Computed values

zinc metagermanate [Amm2] by MACE-MPA-0 (machine-learned potential) → formation energy -1.7 eV atom⁻¹
PbMgCdO4 [Imma] by r2SCAN → splitting of the top two valence bands 0.00 eV